DFT results

PBE run on Sn in No. 65 finished: volume of the conventional unit cell (2 atoms) = 58.50 Å³, volume per atom = 29.25 Å³
r²SCAN run on Mg3Zn2Ga3 in No. 63 finished: cell volume = 579.8 Å³, number of formula units Z = 4, volume per atom = 18.12 Å³
PBEsol run on CsTi6O6N3 in No. 162 finished: unit-cell volume = 216.2 Å³, number of formula units Z = 1
MACE-MPA-0 (machine-learned potential) run on NaAuSrSe2 in No. 13 finished: unit cell volume (10 atoms) = 281.9 Å³, volume per atom = 28.19 Å³
N12 run on Sc2VC2 in No. 15 finished: volume of the unit cell = 260.0 Å³, number of formula units Z = 4
r²SCAN run on BaIrO4 in No. 6 finished: cell volume V = 263.5 Å³, number of atoms in the cell = 18
MACE-MPA-0 (machine-learned potential) run on Sc2S2Te in Immm finished: conventional cell volume (10 atoms) = 254.0 Å³, volume per atom = 25.40 Å³
PBEsol run on Ba2AuSi in R3m finished: volume of the unit cell (hexagonal axes) = 446.8 Å³, number of formula units Z = 3
MACE-MPA-0 (machine-learned potential) run on cubic Lu2Ge2O7 finished: unit cell volume (88 atoms) = 967.8 Å³
PET-MAD-S 1.6 (machine-learned potential) run on Zr3N4 in No. 227 finished: cell volume = 759.0 Å³, number of formula units Z = 8
r²SCAN+rVV10 run on karrooite (MgTi2O5) finished: unit cell volume (32 atoms) = 361.0 Å³, volume per atom = 11.28 Å³
optB86b-vdW run on InBr in Cmcm finished: unit cell volume = 253.8 Å³, number of atoms in the cell = 8
PBEsol run on SrCaCd4Se6 in No. 5 finished: cell volume V = 576.8 Å³, number of atoms in the cell = 24
r²SCAN+rVV10 run on ScSiSe3 in No. 162 finished: unit cell volume (10 atoms) = 243.8 Å³
HISS run on Zr3Ti3Ta2N2 in No. 69 finished: volume of the conventional unit cell (40 atoms) = 643.7 Å³
PBE+D3(BJ) run on Ta2WS6 in No. 8 finished: volume of the conventional unit cell (18 atoms) = 326.6 Å³
r²SCAN+rVV10 run on Ni2SiTe4 in No. 6 finished: unit cell volume (Z = 6) = 964.3 Å³
r²SCAN+rVV10 run on marcasite-type FeP2 in No. 58 finished: unit cell volume (Z = 2) = 75.00 Å³
LDA run on tetragonal BiOBr in No. 129 finished: conventional cell volume (Z = 2) = 118.9 Å³
PBE run on Mg3GaN in Pm-3m finished: unit cell volume = 81.19 Å³, number of formula units Z = 1, volume per atom = 16.24 Å³
GFN1-xTB (tight binding) run on Ga5P4As in No. 44 finished: unit cell volume (20 atoms) = 455.2 Å³
r²SCAN run on RbSnCl3 in No. 198 finished: volume of the unit cell (Z = 4) = 754.0 Å³
SevenNet-l3i5 (machine-learned potential) run on Li2GeO3 in Cc finished: unit-cell volume (Z = 4) = 265.4 Å³
r²SCAN run on MnFe6Ge6 in P6/mmm finished: unit-cell volume (13 atoms) = 176.7 Å³
PBE run on TbMo2CrFe9 in No. 44 finished: volume of the unit cell = 344.8 Å³, number of formula units Z = 2, volume per atom = 13.26 Å³
HSE06 run on LaYAl2O6 in Imm2 finished: unit cell volume = 210.0 Å³, number of atoms in the cell = 20
CHGNet 0.3.0 (machine-learned potential) run on Ga2PN in P-4m2 finished: cell volume V = 64.04 Å³, number of formula units Z = 1, volume per atom = 16.01 Å³
PBE run on Re3Ni in No. 194 finished: volume of the unit cell = 110.6 Å³, number of atoms in the cell = 8
PBE run on NdSBr in No. 14 finished: conventional cell volume = 349.9 Å³, number of formula units Z = 4, volume per atom = 29.16 Å³
PBEsol run on NbCoPb in F-43m finished: conventional cell volume (Z = 4) = 213.4 Å³, volume per atom = 17.78 Å³
HISS+SOC run on Rb4TeSe in P4/mmm finished: volume of the unit cell (6 atoms) = 284.2 Å³
PET-MAD-S 1.6+D3(BJ) (machine-learned potential) run on Hg2AsI2 in No. 2 finished: unit cell volume (10 atoms) = 332.5 Å³, volume per atom = 33.25 Å³